[r2SCAN+SOC] Ga2AgPd2Y (space group P-3m1): cell volume (6 atoms) = 107.4 Å³
[DFT (PBEsol)] In5ZnMg4 (space group P-1): cell volume = 220.2 Å³, number of formula units Z = 1, volume per atom = 22.02 Å³
[DFT (PBE)] Cd4SSe2Te (space group Pm): cell volume = 242.9 Å³, number of formula units Z = 1, volume per atom = 30.36 Å³
[PET-OMat-S (machine-learned potential)] cubic perovskite KMgF3 (space group Pm-3m): cell volume = 66.56 Å³, number of atoms in the cell = 5, volume per atom = 13.31 Å³
[DFT (PBEsol)] Zn3Ca3S4Te2 (space group P3m1): cell volume = 322.6 Å³, number of atoms in the cell = 12
[r2SCAN meta-GGA] In6Ir6Ca (space group Immm): cell volume (26 atoms) = 482.3 Å³
[SCAN] BiNbSe4 (space group Cm): cell volume (12 atoms) = 325.8 Å³
[HSE06 hybrid DFT] coesite (silicon dioxide) (space group C2/c): cell volume (Z = 16) = 556.2 Å³, volume per atom = 11.59 Å³
[r2SCAN meta-GGA] IrMgSb (space group F-43m): cell volume = 240.4 Å³, number of atoms in the cell = 12
[DFT (PBEsol)] SnTiSr2O6 (space group P4/mmm): cell volume (10 atoms) = 126.4 Å³
[r2SCAN+rVV10] cuprous fluoride (space group I4/mmm): cell volume (Z = 4) = 91.35 Å³
[DFT-LDA] Fe3Mn (space group Pm-3m) (remark: doubtful): cell volume (Z = 1) = 39.45 Å³